DFT results

At the DFT-PBEsol level, antifluorite K₂PtBr₆ shows a unit cell volume (Z = 4) of 1034 Å³ and a volume per atom of 28.71 Å³.
At the DFT-r2SCAN level, Li2CdSiTe3Se in Cm shows a unit cell volume of 460.3 Å³ and a number of formula units Z of 2.
According to SevenNet-l3i5 (machine-learned potential), TiTa2Mo3 in Cmm2 has a unit cell volume (Z = 2) of 200.3 Å³.
At the DFT (LDA) level, A15 Nb₃Si in Pm3̄n, no. 223 shows a unit cell volume of 127.1 Å³ and a number of atoms in the cell of 8.
According to r²SCAN+rVV10, C₅H₃CuN₅O₂ in C2/c, no. 15 has a unit cell volume of 1400 Å³, a number of formula units Z of 8 and a volume per atom of 10.94 Å³.
At the SG4 level, VMoN in P4/nmm, no. 129 shows a unit cell volume (Z = 2) of 65.04 Å³ and a volume per atom of 10.84 Å³.
At the DFT-PBEsol level, wurtzite BP in P63mc shows a unit cell volume of 46.17 Å³ and a number of formula units Z of 2.
At the DFT-r2SCAN level, VRuIrGa in F-43m shows a unit cell volume (16 atoms) of 217.4 Å³ and a volume per atom of 13.59 Å³.
According to DFT (LDA), TlGa₃Al₂P₆ in P3m1, no. 156 has a unit cell volume of 249.8 Å³ and a number of formula units Z of 1.
According to DFT-r2SCAN, ScVGa₄ in I4̄m2, no. 119 has a unit cell volume of 387.6 Å³ and a number of formula units Z of 4.
At the r²SCAN+rVV10 level, K₃Tc₄O₁₂ in P23, no. 195 shows a unit cell volume (Z = 3) of 796.9 Å³ and a volume per atom of 13.98 Å³.
According to r²SCAN+rVV10, La₂S₅ in Immm, no. 71 has a unit cell volume of 387.4 Å³, a number of formula units Z of 2 and a volume per atom of 27.67 Å³.
At the PET-OMat-S (machine-learned potential) level, ThCr2Si2-type BaRh₂As₂ shows a unit cell volume of 218.6 Å³ and a number of formula units Z of 2.
According to DFT-r2SCAN, Ba₂InSn₃ in Fmmm, no. 69 has a unit cell volume of 1722 Å³, a number of formula units Z of 8 and a volume per atom of 35.87 Å³.
At the DFT-PBEsol level, GeSi₄ in R3̄m, no. 166 shows a unit cell volume (hexagonal axes) of 615.5 Å³ and a number of formula units Z of 6.
At the DFT-PBEsol level, MgZnTe₂ in P4̄m2, no. 115 shows a unit cell volume (4 atoms) of 122.0 Å³.